Experimental results

Q: What cell volume has been measured for Nd3Co13B2 (P6/mmm, 18 atoms per cell, 295 K)?
A: 245.2 Å³.